Compound & Symmetry & Case & Functional & Remark & Result \\
\hline
a-Si0.73Ba0.21Y0.06OxNy (N/(N+O) = 0.6) & - & - & r2SCAN+rVV10 & a learned potential made the glass; this method failed its lab check; its conductivities tend to be low & 100 K thermal conductivity by the Allen-Feldman (AF) method 0.319 W/(m K); 150 K thermal conductivity by the Allen-Feldman (AF) method 0.466 W/(m K); 200 K thermal conductivity by the Allen-Feldman (AF) method 0.577 W/(m K); 250 K thermal conductivity by the Allen-Feldman (AF) method 0.659 W/(m K); 400 K thermal conductivity by the Allen-Feldman (AF) method 0.806 W/(m K); 500 K thermal conductivity by the Allen-Feldman (AF) method 0.858 W/(m K) \\
Ca2Ni3ZnP4 & P-4m2, tetragonal & - & r²SCAN & - & minimum Ni–P interatomic distance 2.26 angstrom; minimum Zn–P interatomic distance 2.41 angstrom; minimum Ca–P interatomic distance 3.02 angstrom \\
Be8Sn8BiAs12P3 & C2 & (20-3) surface & r²SCAN & - & surface formation energy 0.84 J/m^2 \\
BaAu2O4 & I41/a & - & r²SCAN & - & bulk modulus B_0 104 GPa \\
Cd2GeAs4 & Pnma & (001) surface, ending in 2 As over 2 Cd & r²SCAN & - & surface formation energy 0.35 J/m^2 \\
Y3Pt4Al4 & Immm, orthorhombic & - & r²SCAN & - & electric field gradient V_zz at Al 1.38 ×10²¹ V/m²; quadrupole asymmetry parameter for aluminum 0.27; Al quadrupolar coupling constant C_Q (absolute value) 4.89 MHz; maximum aluminum nuclear quadrupole resonance (NQR) frequency 1.45 MHz \\
Ba2Pd3P3 & Immm, orthorhombic & - & r²SCAN & - & stiffness coefficient c44 39.6 GPa; stiffness coefficient c55 45.9 GPa; stiffness coefficient c66 45.0 GPa \\
CaCoOS & P63mc, hexagonal & - & r²SCAN & - & m_h* (ab plane) 5.0 mₑ; c-axis hole effective mass 11 mₑ \\